Simulation summary

We ran HSE06 on Pd migration by the interstitial mechanism in GaP (space group F-43m) (zinc-blende, charge 0) and found that its migration barrier for 3D percolation is 0.41 eV.